Simulation summary

Calculations on BaI8Ra3 [Pm-3m, #221] with PBEsol, harmonic yield an upper bound over lower bound of the lowest phononic bandgap from DFT-PBEsol (taken as 1 without a gap) of 1, a ZPE (PBEsol) of 11.5 meV atom⁻¹ and a vibrational entropy at 298 K (PBEsol) of 683 J/(mol K).

With PBEsol, harmonic, we obtain for As2SnSr [I4/mcm, #140] an upper bound over lower bound of the lowest phononic bandgap from DFT-PBEsol (taken as 1 without a gap) of 1, a ZPE (PBEsol) of 23.1 meV atom⁻¹ and a vibrational entropy at 298 K (PBEsol) of 162.4 J/(mol K).